Simulation summary

SCAN+rVV10 run on VMoN2 (P-3m1) finished: unit cell volume = 36.90 Å³, number of atoms in the cell = 4, volume per atom = 9.225 Å³
r²SCAN run on CaNi3Zn2 (Cmmm) finished: volume of the unit cell = 174.4 Å³, number of atoms in the cell = 12
MACE-MPA-0 (machine-learned potential) run on CoMnNi6 (P4/mmm) finished: cell volume V (8 atoms) = 89.79 Å³
r²SCAN run on MgPd2Ag (P4/mmm) finished: unit cell volume (Z = 1) = 63.16 Å³
GGA-PBEsol run on NaLaTi2Se6 (Amm2) finished: volume of the unit cell = 493.9 Å³, number of atoms in the cell = 20
r2SCAN+U run on HfMnO3 (Pba2) finished: unit-cell volume = 992.8 Å³, number of atoms in the cell = 80, volume per atom = 12.41 Å³
GGA-PBE run on GeMo (P2_13) finished: unit cell volume (Z = 4) = 125.0 Å³, volume per atom = 15.63 Å³
r²SCAN run on AlIn2N2Sb (P-3m1) finished: unit cell volume (6 atoms) = 93.86 Å³
PET-OMAD-S (machine-learned potential) run on YSc2In2N5 (Immm) finished: unit cell volume = 247.7 Å³, number of formula units Z = 2, volume per atom = 12.38 Å³
MACE-MPA-0 (machine-learned potential) run on CoTiV2 (Immm) finished: cell volume = 106.7 Å³, number of atoms in the cell = 8
rev-vdW-DF2 run on SeSn5Te4 (I4/mmm) finished: cell volume V = 651.0 Å³, number of formula units Z = 2
GGA-PBEsol run on IrSi2VZr (I-4m2) finished: volume of the conventional unit cell = 154.8 Å³, number of formula units Z = 2, volume per atom = 15.48 Å³